Ni₄CuAgAl₆ in C2/m by MACE-MPA-0 (machine-learned potential) → lowest optical phonon at the zone centre (negative if imaginary) 41.33 cm⁻¹
CaAl2C2 in P-3m1 by PET-OMat-S+D3(BJ) (machine-learned potential) → lowest optical phonon at the zone centre (negative if imaginary) 205.1 cm⁻¹, mean lattice thermal conductivity at 300 K 28.94 W/(m K), lattice thermal conductivity across the c axis at 300 K 33.69 W/(m K), lattice thermal conductivity along the c axis at 300 K 19.44 W/(m K), mean lattice thermal conductivity at 300 K with a single isotope of each element 29.74 W/(m K)
B27 titanium monosilicide, [100]–[010] shear strain: +1.12% by HSE06 hybrid DFT → lowest optical phonon at the zone centre (negative if imaginary) 177.1 cm⁻¹
YAu₂Al in Fm3̄m, at the lattice parameters of YAu₂In by r2SCAN meta-GGA → lowest optical phonon at the zone centre (negative if imaginary) 50.42 cm⁻¹
LiZrIrSn in F4̄3m by AM05 → lowest optical phonon at the zone centre (negative if imaginary) 155.1 cm⁻¹, mean electronic relative permittivity 16.72, long-wavelength refractive index (mean over directions) 4.089, birefringence (extraordinary less ordinary index) 0.000
ZrFeRhGa in F4̄3m by GGA-PBEsol → lowest optical phonon at the zone centre (negative if imaginary) 192.3 cm⁻¹
Ti₂WAl₃ in Cmmm by HSE06 hybrid DFT → lowest optical phonon at the zone centre (negative if imaginary) 177.6 cm⁻¹
RbLi2As in Fm-3m by vdW-DF3-opt1 → lowest optical phonon at the zone centre (negative if imaginary) 97.66 cm⁻¹
Te (tellurium) in P3₁21, [0001]–[11̄00] shear strain: +3% by vdW-DF3-opt1 (remark: doubtful: it relaxed to a cell whose proportions differ from the given one's by over 8%) → lowest optical phonon at the zone centre (negative if imaginary) 79.02 cm⁻¹
Mo2Ru4AgAl in R-3m by GGA-PBEsol → lowest optical phonon at the zone centre (negative if imaginary) 116.2 cm⁻¹
SiBiS3 in P-31m by HSE06+D3 → lowest optical phonon at the zone centre (negative if imaginary) 27.57 cm⁻¹
YTaAs in I4/mmm, +1.5% biaxial strain in the (001) plane by PET-OMAD-S (machine-learned potential) → lowest optical phonon at the zone centre (negative if imaginary) 108.1 cm⁻¹